Calculated properties

r2SCAN with HSE06 band edges run on Ba3ZnPtO6 (R-3c), O vacancy (remark: further charges may be stable) finished: transition level above valence band (+2/+1) = 0.53 eV, transition level below conduction band (+2/+1) = 3.78 eV, transition level above valence band (+1/0) = 1.35 eV, transition level below conduction band (+1/0) = 2.96 eV
HSE06 run on AgCuCdSiSe4 (I-4), H_i center finished: transition level above valence band (+1/-1) = 1.03 eV, transition level below conduction band (+1/-1) = 0.34 eV
HSE06 run on MgBeS2 (I-42d), V_Mg center finished: transition level above valence band (+2/0) = 1.04 eV, transition level below conduction band (+2/0) = 3.14 eV, transition level above valence band (0/-2) = 1.75 eV, transition level below conduction band (0/-2) = 2.43 eV
r2SCAN with HSE06 band edges run on SnTa2O6 (C2/c), In_Sn center finished: transition level above valence band (+1/0) = 0.92 eV, transition level below conduction band (+1/0) = 2.11 eV, transition level above valence band (0/-1) = 1.40 eV, transition level below conduction band (0/-1) = 1.64 eV
HSE06 run on MgZn7O8 (P3m1), F_O center, site 1a at 0 0 0.38 finished: transition level above valence band (+1/0) = 2.77 eV, transition level below conduction band (+1/0) = 0.04 eV
r2SCAN+rVV10 with HSE06 band edges run on AcBi3S6 (P2_1/m), S_Bi center, site 2e at 0.34 0.25 0.9 (remark: further charges may be stable) finished: transition level above valence band (+1/-1) = 1.11 eV, transition level below conduction band (+1/-1) = 0.93 eV
HSE06 run on Na4AgF5 (Immm), F vacancy, site 4j at 0.5 0 0.11 (remark: further charges may be stable) finished: transition level above valence band (+1/0) = 2.31 eV, transition level below conduction band (+1/0) = 1.37 eV, transition level above valence band (0/-1) = 2.81 eV, transition level below conduction band (0/-1) = 0.87 eV
r2SCAN with HSE06 band edges run on BaGa2Ge2O8 (P2_1/c), N_O center, site 4e at 0.01 0.08 0.3 finished: transition level above valence band (0/-1) = 3.21 eV, transition level below conduction band (0/-1) = 2.11 eV
r2SCAN with HSE06 band edges run on RbHfF5 (Cmce), Sr_Rb center (remark: further charges may be stable) finished: transition level above valence band (+1/0) = 7.31 eV, transition level below conduction band (+1/0) = 1.81 eV
r2SCAN with HSE06 band edges run on Y3CuGeS7 (P6_3), Y_Ge center (remark: further charges may be stable) finished: transition level above valence band (0/-1) = 0.40 eV, transition level below conduction band (0/-1) = 2.46 eV
HSE06 run on 2H-WS2 (P6_3/mmc), V_W center (remark: v_W(-3) may not be converged) finished: transition level above valence band (-2/-3) = 1.44 eV, transition level below conduction band (-2/-3) = 0.07 eV
r2SCAN with HSE06 band edges run on Mg2SnGeN4 (Pmn2_1), V_Ge center finished: transition level above valence band (+1/0) = 1.75 eV, transition level below conduction band (+1/0) = 0.98 eV
HSE06 run on non-crystalline Zr0.1818Al0.1818O0.6364, W_Zr center, mean over sites (remark: this method failed its lab check; a learned potential made the glass) finished: transition level above valence band (+2/+1) = 2.89 eV, transition level below conduction band (+2/+1) = 2.38 eV, transition level above valence band (+1/0) = 3.66 eV, transition level below conduction band (+1/0) = 1.62 eV, transition level above valence band (0/-1) = 4.38 eV, transition level below conduction band (0/-1) = 0.89 eV
HSE06 run on α-MoO3 (Pnma), N on O's site, site 4c at 0.23 0.25 0.03 (remark: further charges may be stable) finished: transition level above valence band (+3/+1) = 1.82 eV, transition level below conduction band (+3/+1) = 1.73 eV, transition level above valence band (+1/-1) = 2.21 eV, transition level below conduction band (+1/-1) = 1.33 eV
HSE06 run on Nb2PS10 (P2_12_12), F_S center, site 4c at 0.19 0.72 0.07 finished: transition level above valence band (+1/0) = 0.67 eV, transition level below conduction band (+1/0) = 1.69 eV, transition level above valence band (0/-1) = 0.91 eV, transition level below conduction band (0/-1) = 1.44 eV
DD-RSH-CAM run on CdZn4Te4S (Imm2), V_Te center, site 4d at 0 0.1 0.3 finished: transition level above valence band (+2/0) = 0.94 eV, transition level below conduction band (+2/0) = 1.49 eV, transition level above valence band (0/-2) = 1.86 eV, transition level below conduction band (0/-2) = 0.57 eV
HSE06 run on SnGeO4 (I4_1md), N_O center, site 8b at 0 0.19 0.73 finished: transition level above valence band (0/-1) = 2.21 eV, transition level below conduction band (0/-1) = 0.85 eV
DD-RSH-CAM run on KZn2(BO3)Cl2 (R32), V_O center (remark: further charges may be stable) finished: transition level above valence band (+2/0) = 4.59 eV, transition level below conduction band (+2/0) = 4.08 eV
DD-RSH-CAM run on wurtz-stannite Cu2HgSiS4, V_S center, site 2a at 0 0.36 0.09 finished: transition level above valence band (0/-1) = 1.76 eV, transition level below conduction band (0/-1) = 0.38 eV, transition level above valence band (-1/-2) = 2.10 eV, transition level below conduction band (-1/-2) = 0.04 eV
HSE06 run on alpha-AgSbS2 (C2/c), Sb on Ag's site, site 4e at 0 0.49 0.25 finished: transition level above valence band (+2/0) = 1.06 eV, transition level below conduction band (+2/0) = 1.06 eV, transition level above valence band (0/-1) = 1.66 eV, transition level below conduction band (0/-1) = 0.46 eV, transition level above valence band (-1/-2) = 1.72 eV, transition level below conduction band (-1/-2) = 0.40 eV
r2SCAN with HSE06 band edges run on Sr2PO3N (Pnma), C_O center, site 8d at 0.23 0.53 0.33 finished: transition level above valence band (+2/+1) = 0.96 eV, transition level below conduction band (+2/+1) = 4.29 eV, transition level above valence band (+1/0) = 1.96 eV, transition level below conduction band (+1/0) = 3.29 eV, transition level above valence band (0/-1) = 2.07 eV, transition level below conduction band (0/-1) = 3.18 eV
HSE06 run on Cd4ZnS5 (R3m), interstitial H finished: transition level above valence band (+1/-1) = 1.95 eV, transition level below conduction band (+1/-1) = 0.24 eV
r2SCAN with HSE06 band edges run on GaAl3N4 (Pm), Ho_Ga center (remark: 4f levels left out) finished: transition level above valence band (+1/0) = 0.38 eV, transition level below conduction band (+1/0) = 4.55 eV
r2SCAN with HSE06 band edges run on SrAl2O4 (P6_3), Cr_Al center, site 6c at 0.02 0.34 0.31 finished: transition level above valence band (0/-1) = 4.84 eV, transition level below conduction band (0/-1) = 0.99 eV, transition level above valence band (-1/-2) = 5.54 eV, transition level below conduction band (-1/-2) = 0.29 eV
HSE06 run on Zn4Te3Se (P-43m), V_Te center finished: transition level above valence band (+2/0) = 1.03 eV, transition level below conduction band (+2/0) = 1.05 eV, transition level above valence band (0/-2) = 1.67 eV, transition level below conduction band (0/-2) = 0.42 eV
HSE06 run on BaCaMgSbP (Cmc2_1), V_Ca center (remark: further charges may be stable) finished: transition level above valence band (+2/-2) = 0.21 eV, transition level below conduction band (+2/-2) = 1.09 eV
r2SCAN+rVV10 with HSE06 band edges run on AgCuCdSnSe4 (I-4), Mg_Cu center finished: transition level above valence band (+1/0) = 0.61 eV, transition level below conduction band (+1/0) = 0.01 eV
HSE06 run on SrSiO3 (P-1), O vacancy, site 2i at 0.43 0.37 0.4 (remark: further charges may be stable) finished: transition level above valence band (+2/0) = 3.07 eV, transition level below conduction band (+2/0) = 3.12 eV
HSE06 run on BaCu6Ge2S8 (Pbcm), Ge on Cu's site, site 8e at 0.44 0.59 0.55 finished: transition level above valence band (+1/0) = 0.91 eV, transition level below conduction band (+1/0) = 1.18 eV, transition level above valence band (0/-1) = 1.38 eV, transition level below conduction band (0/-1) = 0.71 eV
HSE06 run on BaLaAuSeS2 (Cmcm), V_Se center (remark: further charges may be stable) finished: transition level above valence band (+2/0) = 0.68 eV, transition level below conduction band (+2/0) = 1.75 eV, transition level above valence band (0/-2) = 2.31 eV, transition level below conduction band (0/-2) = 0.12 eV
r2SCAN with HSE06 band edges run on Mg2HgZnS4 (I-42m), Sm_Hg center (remark: 4f levels left out) finished: transition level above valence band (+1/0) = 2.75 eV, transition level below conduction band (+1/0) = 0.04 eV
r2SCAN with HSE06 band edges run on CdP4 (P2_1/c), V_P center, site 4e at 0.4 0.6 0.1 (remark: further charges may be stable) finished: transition level above valence band (+1/-1) = 0.10 eV, transition level below conduction band (+1/-1) = 0.93 eV